Rb2CeBiSe4 (P2/m) was studied in HSE06, where its computed E_g equals 2.40 eV. Within r2SCAN, the F–O complex (F(C)–O(i)) in 4H-SiC (P63mc) is found to have a transition level ε(1+/0) measured from the VBM of 2.37 eV. CaGa2Cl8 (C2/c) was studied in r2SCAN+rVV10, where its computed direct gap E_g^dir equals 4.85 eV. The (100) surface of BaPd3P2 (C2/m) was studied in r2SCAN, where its vacuum work function equals 4.06 eV. The (1 1 1) face of Mn11Pd21 (P4/mmm) was studied in r2SCAN, where its surface formation energy equals 1.52 J/m2. TiAlSb (I4/mmm) was studied in r2SCAN, where its ε′(633 nm) equals 6.1 and its ε_2 at 633 nm equals 14. Within r2SCAN+rVV10, CuGaGeTe4 (I-4) is found to have an electron DOS effective mass of 0.43 mₑ, an effective density of states at the conduction band edge at 300 K of 7.1e+18 per cm³, an energy difference between the first and second conduction bands of 0.62 eV, a m_h* of 0.38 mₑ, an effective hole mass for density of states calculations of 0.98 mₑ and an effective valence band density of states (300 K) of 2.4e+19 per cm³. Within SevenNet-0 (machine-learned potential), Cu6ZnGe (P-6m2) (remark: without LO-TO splitting) is found to have a highest Γ-point phonon frequency of 214 cm⁻¹. Within r2SCAN+rVV10, SiP (R3m) is found to have a 11 component of the elastic stiffness tensor in Voigt notation of 188 GPa, a 12 component of the elastic stiffness tensor in Voigt notation of 36.0 GPa, a 13 component of the elastic stiffness tensor in Voigt notation of 9.3 GPa, a 33 component of the elastic stiffness tensor in Voigt notation of 30.8 GPa, a 44 component of the elastic stiffness tensor in Voigt notation of 11.3 GPa and a 14 component of the elastic stiffness tensor in Voigt notation of 3.3 GPa. CeUCl6 (P-6) was studied in r2SCAN+U, where its mean net atomic charge of Ce from Bader analysis equals 2.13 e, its mean net atomic charge of U from Bader analysis equals 2.16 e and its mean net atomic charge of Cl from Bader analysis equals -0.71 e. Within r2SCAN+U, Tl2CuAsO4 (P21/c) is found to have an E_f of -1.16 eV per atom. ScAu2Ga (P63/mmc) was studied in r2SCAN, where its volume-normalized absorption cross section of a small nanosphere in water (400–700 nm) equals 15 μm²/μm³ and its volume-normalized absorption cross section of a small nanosphere in water (700–1350 nm) equals 6.4 μm²/μm³. Within r2SCAN, CeScO3Cl (C2/m) is found to have an E_above_hull of 31 meV/atom, a cohesive energy of the solid of 6.44 eV per atom and a D_calc of 4.50 g/cm^3. Within r2SCAN, Ca3Si9B36C (R3m) is found to have a computed direct gap E_g^dir of 2.11 eV. cubic BaTiO3 was studied in r2SCAN shifted to the HSE06 gap, where its refractive index extrapolated to infinite wavelength equals 2.31, its high-frequency dielectric constant ε_∞ equals 5.33, its RI at 589 nm equals 2.42, its Abbe's number equals 15, its direct-transition absorption onset at α = 1 × 10⁴ cm⁻¹ equals 3.31 eV and its computed absorption onset relative to the band gap equals 0.09 eV. Measurements on it find a refractive index of 2.42 (cubic, paraelectric phase at the Curie point). Measurements on BaTiO3 (P4mm) find an electronic permittivity of 5.8 (from n squared). Zr2Pt2Ag (P4/mbm) was studied in r2SCAN, where its 11 component of the elastic stiffness tensor in Voigt notation equals 212 GPa, its 12 component of the elastic stiffness tensor in Voigt notation equals 131 GPa, its 13 component of the elastic stiffness tensor in Voigt notation equals 132 GPa, its 33 component of the elastic stiffness tensor in Voigt notation equals 208 GPa, its 44 component of the elastic stiffness tensor in Voigt notation equals 58.6 GPa and its 66 component of the elastic stiffness tensor in Voigt notation equals 68.7 GPa.